BiAlO2S (space group P4mm) by PBEsol => unit cell volume 75.87 Å³, number of atoms in the cell 5, volume per atom 15.17 Å³
MoO3 (space group P4/nmm) by PBEsol => cell volume 112.0 Å³, number of atoms in the cell 8
MgPb4S3Se2 (space group I4/mmm) by HSE06 => unit cell volume 532.9 Å³, number of atoms in the cell 20, volume per atom 26.64 Å³
Sr2In6Pb (space group P-3m1) by r2SCAN => volume of the conventional unit cell (Z = 1) 265.4 Å³